According to HSE06 hybrid DFT, KAg4Hg3F12 (Im-3) has a maximum absolute site-projected moment within Ag spheres of 0.17 Bohr magnetons.